Computed values

* monoclinic VNaO₂F₂ (P2₁, monoclinic), Hᵢ: r2SCAN with HSE06 band edges (remark: further charges may be stable) number of unpaired spins in charge state +1 0.00, number of unpaired spins in charge state 0 1
* monoclinic strontium oxide SrO₂ (C2/c, monoclinic): r2SCAN vibrational frequency with the highest IR intensity 242 cm⁻¹, IR intensity of the most intense mode 220 km/mol, total integrated IR intensity 778 km/mol, highest polar LO phonon frequency 411 cm⁻¹
* orthorhombic silver gallium selenide AgGaSe₂ (Pmn2₁, orthorhombic): r2SCAN+rVV10 intraband plasma frequency 0.52 eV, Fermi-surface rms average of vF 3.12 ×10⁵ m/s, product of electrical resistivity ρ and carrier mean free path λ 689 ×10⁻¹⁶ Ω m², minimum plasma frequency 0.35 eV, max. plasma freq. 0.70 eV, ρλ along the most favorable axis 351 ×10⁻¹⁶ Ω m²
* triclinic C₁₂H₁₂CuN₂O₇S (P1̄, triclinic): r2SCAN+rVV10 shifted to the HSE06 gap refractive index n (λ → ∞) 1.75, ion-clamped dielectric constant 3.06, real refractive index (589 nm) 1.79, optical anisotropy Δn in the long-wavelength limit 0.161, Δn at 589 nm 0.185, Abbe coefficient 26